{"formula": "cubic SnTe", "xc": "DFT (LDA)", "conventional cell volume [Å³]": 245.6, "number of atoms in the cell": 8}